Simulation summary

crystal, symmetry, theory, total spin moment per formula unit [μB]
CdZn4Se5, I-4m2, HSE06, 0.00